Calculated properties

r²SCAN+rVV10 run on NpAgRbTe3 (Cmcm) finished: field gradient Vzz (Rb) = 0.59 ×10²¹ V/m², field gradient's asymmetry (Rb) = 0.20, quadrupole coupling size (Rb) = 1.91 MHz, highest NQR line (Rb) = 0.962 MHz, field gradient Vzz (Ag) = -1.91 ×10²¹ V/m², field gradient's asymmetry (Ag) = 0.30
r²SCAN+rVV10 run on CdTe1−xSex (x = 0.629) (F-43m), random alloy finished: formation energy = -0.64 eV/atom